Computed values

Calculations on NiSi₈As₈S₇ (P1, #1) with r2SCAN+rVV10 yield a volume of the conventional unit cell of 528.7 Å³ and a number of formula units Z of 1. Calculations on Cr₅Se₈ (C2/m, #12) with r2SCAN yield a conventional cell volume (52 atoms) of 1122 Å³ and a volume per atom of 21.57 Å³. With rVV10, we obtain for orthorhombic YF3 (Pnma) a unit cell volume of 196.0 Å³, a number of atoms in the cell of 16 and a volume per atom of 12.25 Å³. With PBEsol, we obtain for Sn₇C (Pm, #6) a volume of the conventional unit cell of 232.8 Å³, a number of atoms in the cell of 8 and a volume per atom of 29.10 Å³.